## Ce2GeCl2 [P-3m1]
r²SCAN+rVV10 results
m(Ce): 0.99 μB
m(Ge): -0.04 μB